crystal & symmetry & method & highest phonon frequency [cm-1] & mean phonon frequency [cm-1] & Debye temperature of the mean phonon frequency [K] & widest phonon gap [cm-1] & zero point energy [meV/atom] & isochoric specific heat at 298 K [J/(g K)] \\
\hline
Zr$_6$N & P$\bar{3}$1m & r2SCAN & 485 & 195 & 373 & 199 & 36.2 & 0.284 \\